Calculated properties

SnF4(001) covered by HoRh(111)
functional: r2SCAN+rVV10
shortest distance across: 2.10 Å

cubic CdSe(110) covered by TbMg(110)
functional: r2SCAN+rVV10
shortest distance across: 2.69 Å
interface dipole: -0.656 eV

Rb2Te(111) covered by Pa(101)
functional: r2SCAN+rVV10
shortest distance across: 3.35 Å
interface dipole: 2.67 eV

Im-3 CoSb3(110) on P-4m2 CdZnTe2(100) [zincblende (110)]
functional: r2SCAN+rVV10
shortest distance across: 2.48 Å

YScO3(001) covered by In(101)
functional: r2SCAN+rVV10
shortest distance across: 2.24 Å
interface dipole: 0.608 eV

Pmmn Cu3Al(100) on P-3m1 MgBe2N2(0001)
functional: r2SCAN+rVV10
shortest distance across: 2.04 Å
interface dipole: 1.42 eV

ZnGeAs2(110) covered by RuB2(110)
functional: r2SCAN+rVV10
shortest distance across: 2.20 Å
interface dipole: 0.764 eV

tetragonal PbTiO3(210) covered by TbTe(100)
functional: r2SCAN+rVV10
shortest distance across: 2.24 Å
interface dipole: 0.215 eV

KTaO3(100) covered by Ag(100)
functional: r2SCAN+rVV10
shortest distance across: 2.42 Å
interface dipole: 1.85 eV

zinc-blende BN(110) covered by ZrTe(10-11)
functional: r2SCAN+rVV10
shortest distance across: 2.23 Å
interface dipole: -1.51 eV

ZnSb2O6(100) covered by ScSb(100)
functional: r2SCAN+rVV10
shortest distance across: 1.82 Å
interface dipole: -1.97 eV

Pn-3m Cu2O(110) on Fddd InOF(101)
functional: r2SCAN+rVV10
shortest distance across: 1.84 Å

Sb2Se3(100) covered by PrPt2(100)
functional: r2SCAN+rVV10
shortest distance across: 2.50 Å
interface dipole: -1.83 eV

In6WO12(12-3-1) covered by Nb3B4(001)
functional: r2SCAN+rVV10
shortest distance across: 2.04 Å
interface dipole: -0.0940 eV

ScCl3(0001) covered by TaTe2(20-1)
functional: r2SCAN+rVV10
shortest distance across: 3.81 Å
interface dipole: 0.10 eV

P213 RhSi(111) on P42/mnm TiO2(110)
functional: r2SCAN+rVV10
shortest distance across: 1.71 Å
interface dipole: -0.130 eV

Pm-3m Pd3Sn(110) on Cc Cu2GeSe3(010)
functional: r2SCAN+rVV10
shortest distance across: 2.43 Å
interface dipole: -0.44 eV

YScO3(110) covered by Nb2GaC(0001)
functional: r2SCAN+rVV10
shortest distance across: 2.14 Å
interface dipole: 1.64 eV

C2/m NbAs2(001) on Fm-3m Li2Se(110)
functional: r2SCAN+rVV10
shortest distance across: 2.61 Å
interface dipole: 0.654 eV

GaP(100) covered by La2Sn2O7(100)
functional: r2SCAN+rVV10
shortest distance across: 1.90 Å

In4Se3(010) covered by YGe(010)
functional: r2SCAN+rVV10
shortest distance across: 2.92 Å
interface dipole: -1.47 eV

P6/mmm BaAg5(11-21) on Cmc21 Si2N2O(110)
functional: r2SCAN+rVV10
shortest distance across: 2.18 Å
interface dipole: -1.93 eV

ferroelectric orthorhombic HfO2(100) covered by ZrN(100)
functional: r2SCAN+rVV10
shortest distance across: 2.12 Å
interface dipole: -1.81 eV

P3121 AlPO4(0001) on R-3m Ba3As2O8(0001)
functional: r2SCAN+rVV10
shortest distance across: 1.80 Å